r2SCAN meta-GGA gives orthorhombic Ca2MgV2O7 (Cmc21) a total spin moment of 0.00 μB per formula unit.

r2SCAN+D4 gives triclinic NbI5 (P-1) a total spin moment of 0.00 μB per formula unit.

EV93 predicts that MnPd6In (Cmcm) (remark: another spin order may be lower) has a total spin moment of 4.76 μB per formula unit.

PBE0 predicts that monoclinic Zn2Mn3O8 (C2/m) has a total spin moment of 9.00 μB per formula unit.

r2SCAN meta-GGA gives AlPO4 (P-42m) a total spin moment of 0.00 μB per formula unit.

r2SCAN meta-GGA predicts that Y2MnAl3 (P63/mmc) has a total spin moment of 3.6 μB per formula unit.

r2SCAN meta-GGA predicts that tetragonal CdMn3Te4 (P-4m2) has a total spin moment of 0.00 μB per formula unit.

r2SCAN meta-GGA predicts that tetragonal Sr2VMoO6 (P4/mmm) has a total spin moment of 0.00 μB per formula unit.

BLYP gives Nb5Ge3 (I4/mcm) a total spin moment of 0.00 μB per formula unit.

r2SCAN+rVV10 predicts that trigonal LaMg2Bi2 (P-3m1) has a total spin moment of 0.00 μB per formula unit.

r2SCAN+U predicts that monoclinic Sr2BiFeO6 (P21/c) has a total spin moment of 0.00 μB per formula unit.

r2SCAN+U gives Li4Ti5V3O16 (P2/m) (remark: the magnetic order is undecided) a total spin moment of 0.00 μB per formula unit.

r2SCAN+rVV10 predicts that orthorhombic BiGaSe (Pnma) has a total spin moment of 0.00 μB per formula unit.

r2SCAN meta-GGA predicts that rhombohedral Fe4Rh (R-3m) has a total spin moment of 12.24 μB per formula unit.

r2SCAN+U gives monoclinic Lu7Cr5O18 (P21/c) a total spin moment of 0.00 μB per formula unit.

r2SCAN meta-GGA predicts that La2FeO4 (I4/mmm) (remark: other calculations of this phase find no net moment) has a total spin moment of 3.68 μB per formula unit.

HSE06 hybrid DFT predicts that monoclinic SrSnSiO5 (C2/c) has a total spin moment of 0.00 μB per formula unit.

r2SCAN meta-GGA gives tetragonal RhPt4SnP (P4/mmm) a total spin moment of 0.00 μB per formula unit.

r2SCAN meta-GGA predicts that Ra2ThAu6 (P6/mmm) has a total spin moment of 0.00 μB per formula unit.

r2SCAN meta-GGA predicts that tetragonal CaRuO4 (I41/amd) has a total spin moment of 0.00 μB per formula unit.

r2SCAN meta-GGA gives orthorhombic TaNb11Si11B (Imm2) a total spin moment of 0.00 μB per formula unit.

r2SCAN+U gives orthorhombic Bi2Mg16O19 (Aem2) a total spin moment of 0.00 μB per formula unit.

r2SCAN+rVV10 gives hexagonal KTa2AsS2 (P63/mmc) a total spin moment of 0.00 μB per formula unit.

r2SCAN meta-GGA gives L21 MnCo2Sb a total spin moment of 6.0 μB per formula unit.